DFT results

Task: estimate the r2SCAN+rVV10 result for a NbRu(101)/ErAuSn(100) stack (remark: this method failed a lab check: work of separation).
Answer: work of separation 2.56 J/m^2

Q: What does r2SCAN+SOC give for TiNbVBi (I4/mmm)?
A: The average DOS within approximately ±0.2 eV of the Fermi level is 0.716 states/eV per atom.

Q: What does r2SCAN+rVV10 give for amorphous CH (atomic ratio C:H = 56:44, 1.779 g/cm3) (remark: a learned potential made the glass; this method failed its lab check; its conductivities tend to be low)?
A: The AF thermal conductivity at 300 K is 0.915 W m⁻¹ K⁻¹ and the thermal diffusivity (300 K) is 0.501 mm²/s.

Task: estimate the DFT (r2SCAN) result for the rhombohedral C3 N1 Ti4 (01-12) surface (R-3m) (terminated by a half layer of CN, with 2 Ti beneath).
Answer: electron work function 4.4 eV

Q: What does r2SCAN+rVV10 give for amorphous Sb0.36Te0.26Ge0.24S0.14 (remark: a learned potential made the glass)?
A: The harmonic lattice specific heat CV at 100 K is 0.189 J g⁻¹ K⁻¹, the harmonic lattice specific heat CV at 150 K is 0.217 J g⁻¹ K⁻¹, the harmonic lattice specific heat CV at 200 K is 0.230 J g⁻¹ K⁻¹, the harmonic lattice specific heat CV at 250 K is 0.238 J g⁻¹ K⁻¹, the harmonic lattice specific heat CV at 300 K is 0.242 J g⁻¹ K⁻¹ and the harmonic lattice specific heat CV at 400 K is 0.246 J g⁻¹ K⁻¹.

Q: What does hybrid DFT (HSE06) give for Pb3SnSTe3 (R3m) (+1% uniaxial strain along [0001])?
A: The volume per atom is 32 Å^3/atom.

Q: What does HSE12s give for rhombohedral Co1 Pd2 Pt1 Te6 (R-3) (under 0.5 GPa pressure)?
A: The volume per atom is 23 Å^3/atom.

Task: estimate the DFT (r2SCAN) result for Li3MnPtO6 (C2).
Answer: saturation magnetisation μ_0M_s 0.22 T and degree of spin polarisation at the Fermi energy 96 %